r²SCANh, of the electrons alone, at long wavelengths predicts that cadmium titanium oxide (space group Pna2_1) has a birefringence Δn of 0.045 and a refractive index of 2.383.
r²SCAN, of the electrons alone, at long wavelengths predicts that ScIn3S6 (space group R3) has a birefringence Δn of 0.021 and a refractive index of 2.784.